First-principles data

With PBE, we obtain for α-MoSi2 a unit cell volume of 81.42 Å³ and a number of atoms in the cell of 6. Calculations on the lanthanum ruthenium aluminum boride LaRu2Al2B [P4/mmm, No. 123] with SCAN yield a unit cell volume (Z = 1) of 99.35 Å³ and a volume per atom of 16.56 Å³. Calculations on HfFeZn2 intermetallic [Fm-3m, No. 225] with r²SCAN yield a unit cell volume (Z = 4) of 242.9 Å³. With PBE, we obtain for Bi4GeTe7 [P-3m1, No. 164] a unit cell volume (Z = 1) of 419.9 Å³. Calculations on ZrRu4Ga3 intermetallic [P4/mmm, No. 123] with TM yield a unit cell volume of 114.7 Å³ and a number of formula units Z of 1. With r²SCAN, we obtain for Sc3TaCo4 [P4/mmm] a unit cell volume of 118.8 Å³ and a number of atoms in the cell of 8. With r²SCAN, we obtain for LaCoN3 [P-1] a unit cell volume of 136.3 Å³ and a number of atoms in the cell of 10. Calculations on the niobium vanadium bromide NbVBr6 [I4/mmm, No. 139] with HISS yield a unit cell volume of 566.3 Å³, a number of atoms in the cell of 16 and a volume per atom of 35.40 Å³. With PBEsol, we obtain for Al4PSb3 [P3m1, No. 156] a unit cell volume (8 atoms) of 214.5 Å³. Calculations on In3VO7 [R3m] with HSE06 yield a unit cell volume (hexagonal axes) of 489.4 Å³ and a number of formula units Z of 3. With LDA, we obtain for Ba2Ga intermetallic [I4/mmm, No. 139] a unit cell volume of 222.9 Å³, a number of formula units Z of 2 and a volume per atom of 37.15 Å³. With PBEsol, we obtain for WNi2Ag intermetallic [P4/mmm, No. 123] a unit cell volume (4 atoms) of 52.82 Å³. With r²SCAN-L, we obtain for VTi3C2N2 [Cmmm, No. 65] a unit cell volume (Z = 2) of 152.7 Å³. Calculations on the potassium iridium tantalum oxide K2IrTa2O9 [P-3m1, No. 164] with r²SCAN yield a unit cell volume (14 atoms) of 181.2 Å³. Calculations on ScAlGe2O7 [C2, No. 5] with r²SCAN+rVV10 yield a unit cell volume (Z = 2) of 246.5 Å³. Calculations on the aluminum tantalum oxide AlTaO4 [C2/m, No. 12] with r²SCANh yield a unit cell volume (Z = 4) of 280.1 Å³. With PBEsol, we obtain for MgCu2SnSe4 [C2/m] a unit cell volume (Z = 2) of 312.0 Å³. With PET-OMAD-S (machine-learned potential), we obtain for WMo intermetallic [P2_1/m, No. 11] a unit cell volume of 62.11 Å³ and a number of formula units Z of 2. Calculations on the titanium tin sulfide TiSnS4 [C2/m, No. 12] with PBE+D3(BJ) yield a unit cell volume (Z = 4) of 488.9 Å³ and a volume per atom of 20.37 Å³. Calculations on PtNa2IBr5 [P1, No. 1] with HSE06+D3(BJ) yield a unit cell volume of 248.1 Å³, a number of formula units Z of 1 and a volume per atom of 27.57 Å³. With PBEsol, we obtain for ScSn3 intermetallic [P6_3/mmc, No. 194] a unit cell volume of 190.0 Å³, a number of atoms in the cell of 8 and a volume per atom of 23.75 Å³. Calculations on Cd2ZrO4 [C2/m] with r²SCAN yield a unit cell volume of 191.7 Å³, a number of atoms in the cell of 14 and a volume per atom of 13.69 Å³. Calculations on MoWS2Se2 [Cm, No. 8] with PBE+D3(BJ) yield a unit cell volume (24 atoms) of 444.5 Å³ and a volume per atom of 18.52 Å³. Calculations on In2Ni intermetallic [I4/mcm, No. 140] with r²SCAN yield a unit cell volume of 222.3 Å³ and a number of atoms in the cell of 12.